Al2YGe2 (space group P-3m1) was studied in r2SCAN, where its ρλ along the worst axis equals 88.3 ×10⁻¹⁶ Ω m².
Within r2SCAN, AlRh2Sr2 (space group C2/c) is found to have a ρλ along the worst axis of 28.6 ×10⁻¹⁶ Ω m².
AuIr3La2Ge4 (space group P-4m2) was studied in r2SCAN, where its ρλ along the worst axis equals 72.5 ×10⁻¹⁶ Ω m².
Within r2SCAN, Zn3PtZr (space group P2_1/m) is found to have a ρλ along the worst axis of 21.1 ×10⁻¹⁶ Ω m².
ZrNbCu2Si4 (space group P4mm) was studied in r2SCAN, where its ρλ along the worst axis equals 98.2 ×10⁻¹⁶ Ω m².
InSr2Si2 (space group Cmmm) was studied in r2SCAN, where its ρλ along the worst axis equals 23.9 ×10⁻¹⁶ Ω m².
Within r2SCAN, Ga3Co2Y2 (space group C2/m) is found to have a ρλ along the worst axis of 28.0 ×10⁻¹⁶ Ω m².
Pt5Fe3 (space group C2/c) was studied in r2SCAN, where its ρλ along the worst axis equals 23.9 ×10⁻¹⁶ Ω m² and its transport spin polarisation equals 67 %.